First-principles data

Cu3Ni12V [#123] by DFT-r2SCAN -> resistivity × MFP, worst axis 18.7 ×10⁻¹⁶ Ω m², spin polarization of the current 14 %